Computed values

crystal  case  method  remark  binding energy (positive if they attract) (Fermi level at the conduction band's bottom) [eV]
alpha-quartz silica  Ga_Si–Mg_Si complex  DFT-HSE06  Ga_Si–Mg_Si(-3) may not be converged  -2.12